Task: estimate the r²SCAN+U result for NiAu2GaO6 (C2/c).
Answer: nickel 3d occupation number per atom 8.1, barycentre of the filled part of the Ni 3d band referenced to the valence band edge Ev -3.47 eV, gold 5d occupation number per atom 8.8, barycentre of the filled part of the Au 5d band referenced to the valence band edge Ev -3.89 eV, gallium 4s occupation number per atom 0.5 and barycentre of the filled part of the Ga 4s band referenced to the valence band edge Ev -6.08 eV